Simulation summary

Task: estimate the r2SCAN result for AuPt₄Mn₃ (space group Pmmm, no. 47).
Answer: ⟨q_Bader⟩(Mn) 1.01 e, ⟨q_Bader⟩(Pt) -0.69 e and ⟨q_Bader⟩(Au) -0.27 e

Q: What does r²SCAN+rVV10 give for Au₂BaS₂ (space group I4₁/amd, no. 141)?
A: The ⟨q_Bader⟩(Ba) is 1.51 e, the ⟨q_Bader⟩(Au) is 0.05 e and the ⟨q_Bader⟩(S) is -0.80 e.

Q: What does r²SCAN+rVV10 give for C₁₆H₁₂FIO₂S (space group P-1, no. 2)?
A: The ⟨q_Bader⟩(C) is 0.05 e, the ⟨q_Bader⟩(H) is 0.08 e, the ⟨q_Bader⟩(O) is -1.24 e, the ⟨q_Bader⟩(S) is 1.41 e, the ⟨q_Bader⟩(I) is 0.09 e and the ⟨q_Bader⟩(F) is -0.70 e.

Q: What does r²SCAN+rVV10 give for NiS₂ (space group R-3m, no. 166)?
A: The ⟨q_Bader⟩(Ni) is 0.74 e and the ⟨q_Bader⟩(S) is -0.37 e.

Q: What does r2SCAN give for MnVAs (space group P4/nmm, no. 129)?
A: The ⟨q_Bader⟩(V) is 0.71 e, the ⟨q_Bader⟩(Mn) is 0.70 e and the ⟨q_Bader⟩(As) is -1.41 e.

Task: estimate the r2SCAN result for RhPd₂Si (space group Fmmm, no. 69).
Answer: ⟨q_Bader⟩(Pd) -0.30 e, ⟨q_Bader⟩(Rh) -0.46 e and ⟨q_Bader⟩(Si) 1.05 e

Q: What does r2SCAN give for ScHfNiPt (space group F-43m)?
A: The ⟨q_Bader⟩(Sc) is 1.61 e, the ⟨q_Bader⟩(Hf) is 1.64 e, the ⟨q_Bader⟩(Ni) is -1.06 e and the ⟨q_Bader⟩(Pt) is -2.19 e.

Q: What does r2SCAN give for CoCaLi₃N₃ (space group R-3, no. 148)?
A: The ⟨q_Bader⟩(Li) is 0.86 e, the ⟨q_Bader⟩(Ca) is 1.49 e, the ⟨q_Bader⟩(Co) is 0.99 e and the ⟨q_Bader⟩(N) is -1.68 e.

Q: What does r2SCAN give for CrY₄OS₆ (space group Pmn2₁, no. 31)?
A: The ⟨q_Bader⟩(Y) is 2.07 e, the ⟨q_Bader⟩(Cr) is 1.18 e, the ⟨q_Bader⟩(O) is -1.45 e and the ⟨q_Bader⟩(S) is -1.33 e.

Q: What does r2SCAN give for ZrNiAl-type AlPdEr?
A: The ⟨q_Bader⟩(Er) is 1.57 e, the ⟨q_Bader⟩(Pd) is -2.33 e and the ⟨q_Bader⟩(Al) is 0.76 e.

Task: estimate the r2SCAN result for InZrHfMg (space group P4/nmm, no. 129).
Answer: ⟨q_Bader⟩(Mg) 1.27 e, ⟨q_Bader⟩(Hf) 0.47 e, ⟨q_Bader⟩(Zr) 0.06 e and ⟨q_Bader⟩(In) -1.80 e

Q: What does r2SCAN give for Pd3Au3InAl2 (space group P-62m)?
A: The ⟨q_Bader⟩(Pd) is -0.47 e, the ⟨q_Bader⟩(Au) is -0.94 e, the ⟨q_Bader⟩(In) is 0.76 e and the ⟨q_Bader⟩(Al) is 1.74 e.

Q: What does r2SCAN give for YHoN₂ (space group R-3m, no. 166)?
A: The ⟨q_Bader⟩(Ho) is 1.90 e, the ⟨q_Bader⟩(Y) is 1.96 e and the ⟨q_Bader⟩(N) is -1.93 e.

Task: estimate the r2SCAN result for PbY2O2 (space group I4/mmm).
Answer: ⟨q_Bader⟩(Pb) -1.23 e, ⟨q_Bader⟩(Y) 2.06 e and ⟨q_Bader⟩(O) -1.44 e

Q: What does r2SCAN give for AlIrMg₂Ba (space group P4/mmm, no. 123)?
A: The ⟨q_Bader⟩(Ba) is 1.05 e, the ⟨q_Bader⟩(Mg) is 1.34 e, the ⟨q_Bader⟩(Ir) is -4.96 e and the ⟨q_Bader⟩(Al) is 1.24 e.

Task: estimate the r²SCAN+rVV10 result for ordered Rb₀.₅K₀.₅HgBr₃ (space group R3, no. 146).
Answer: ⟨q_Bader⟩(Rb) 0.87 e, ⟨q_Bader⟩(K) 0.88 e, ⟨q_Bader⟩(Hg) 0.76 e and ⟨q_Bader⟩(Br) -0.54 e

Q: What does r²SCAN+rVV10 give for C₁₀H₁₀ClFN₂OS (space group P-1, no. 2)?
A: The ⟨q_Bader⟩(F) is -0.69 e.

Q: What does r²SCAN+rVV10 give for Hf2AsTe2 (space group R-3m)?
A: The ⟨q_Bader⟩(Hf) is 1.73 e, the ⟨q_Bader⟩(As) is -1.77 e and the ⟨q_Bader⟩(Te) is -0.85 e.

Q: What does r2SCAN give for ZrTi2NbN4 (space group P2/m)?
A: The ⟨q_Bader⟩(Zr) is 1.99 e, the ⟨q_Bader⟩(Ti) is 1.85 e, the ⟨q_Bader⟩(Nb) is 1.74 e and the ⟨q_Bader⟩(N) is -1.86 e.

Task: estimate the r²SCAN+rVV10 result for InSe₃ (space group P1, no. 1).
Answer: ⟨q_Bader⟩(In) 1.11 e and ⟨q_Bader⟩(Se) -0.37 e

Q: What does r2SCAN give for In₅Rh₆Hf (space group Cmmm, no. 65)?
A: The ⟨q_Bader⟩(Hf) is 1.75 e, the ⟨q_Bader⟩(Rh) is -0.81 e and the ⟨q_Bader⟩(In) is 0.62 e.

Task: estimate the r²SCAN+rVV10 result for C₁₇H₁₂FNO₃ (space group P2₁, no. 4).
Answer: ⟨q_Bader⟩(C) 0.28 e, ⟨q_Bader⟩(H) 0.07 e, ⟨q_Bader⟩(O) -1.20 e, ⟨q_Bader⟩(N) -1.28 e and ⟨q_Bader⟩(F) -0.70 e

Task: estimate the r2SCAN result for AgPd2(PO4)2 (space group Fddd).
Answer: ⟨q_Bader⟩(Ag) 1.02 e, ⟨q_Bader⟩(Pd) 1.11 e, ⟨q_Bader⟩(P) 3.86 e and ⟨q_Bader⟩(O) -1.37 e

Task: estimate the r2SCAN result for CaPt4Au (space group F-43m).
Answer: ⟨q_Bader⟩(Ca) 1.46 e, ⟨q_Bader⟩(Pt) -0.34 e and ⟨q_Bader⟩(Au) -0.08 e

Task: estimate the r2SCAN result for Mn₂Ge (space group I4/mmm, no. 139).
Answer: ⟨q_Bader⟩(Mn) 0.47 e and ⟨q_Bader⟩(Ge) -0.95 e

Task: estimate the r2SCAN result for Cu₃GeSe₄ (space group I-42m, no. 121).
Answer: ⟨q_Bader⟩(Cu) 0.46 e, ⟨q_Bader⟩(Ge) 0.94 e and ⟨q_Bader⟩(Se) -0.58 e

Task: estimate the r2SCAN result for ordered Hf₀.₅Zr₀.₅Au₃ (space group Pmm2, no. 25).
Answer: ⟨q_Bader⟩(Hf) 1.96 e, ⟨q_Bader⟩(Zr) 1.89 e and ⟨q_Bader⟩(Au) -0.64 e

Task: estimate the r²SCAN+rVV10 result for Li2PbThSe4 (space group P2/m).
Answer: ⟨q_Bader⟩(Li) 0.91 e, ⟨q_Bader⟩(Pb) 0.94 e, ⟨q_Bader⟩(Th) 2.22 e and ⟨q_Bader⟩(Se) -1.24 e

Q: What does r²SCAN+rVV10 give for C18H12F4I2N2 (space group P-1)?
A: The ⟨q_Bader⟩(C) is 0.23 e, the ⟨q_Bader⟩(H) is 0.06 e, the ⟨q_Bader⟩(N) is -1.32 e, the ⟨q_Bader⟩(I) is 0.30 e and the ⟨q_Bader⟩(F) is -0.69 e.

Q: What does r2SCAN give for Sc₄C₂S (space group Cmcm, no. 63)?
A: The ⟨q_Bader⟩(Sc) is 1.57 e, the ⟨q_Bader⟩(C) is -2.29 e and the ⟨q_Bader⟩(S) is -1.60 e.

Q: What does r2SCAN give for YFeAl11 (space group C2/m)?
A: The ⟨q_Bader⟩(Y) is 1.56 e, the ⟨q_Bader⟩(Fe) is -2.46 e and the ⟨q_Bader⟩(Al) is 0.08 e.

Q: What does r2SCAN give for YSF (space group C2/m, no. 12)?
A: The ⟨q_Bader⟩(Y) is 2.19 e, the ⟨q_Bader⟩(S) is -1.35 e and the ⟨q_Bader⟩(F) is -0.83 e.